Simulation summary

## Cs2TeO2F4 (#12)
DFT (PBEsol) results
unit-cell volume (18 atoms): 347.0 Å³

## TiFe5 (#164)
r2SCAN meta-GGA results
cell volume V: 73.02 Å³
number of formula units Z: 1

## TlBiSeBr2 (#11)
rev-vdW-DF2 results
conventional cell volume: 337.3 Å³
number of formula units Z: 2

## Ca2PbBr6 (#162)
r2SCAN+rVV10 results
unit cell volume: 300.3 Å³
number of formula units Z: 1
volume per atom: 33.37 Å³